Computed values

Formula, Symmetry, Case, Theory, Remark, Result
HfZnIn2, P4/mmm, -, DFT (PBEsol), doubtful, average vF 7.286 10⁵ m/s
CaZnLaAg, P4mm, -, BEEF-vdW, doubtful, average vF 2.940 10⁵ m/s
Ti2InSi, "P4/mmm, No. 123", -, WC, doubtful, average vF 3.356 10⁵ m/s
CdAg, "I41/amd, No. 141", -, PBEsol+D3(BJ), doubtful, average vF 12.98 10⁵ m/s
LaScP2, "P4/mmm, No. 123", -, DFT (PBEsol), -, average vF 3.973 10⁵ m/s
CsCl-type cobalt monosilicide, "Pm-3m, No. 221", -0.8% uniaxial strain along [001], rSCAN, -, average vF 2.577 10⁵ m/s; spin polarization near the Fermi level -65.21 %; maximum spin magnetic moment on a single atom 0.930 Bohr magnetons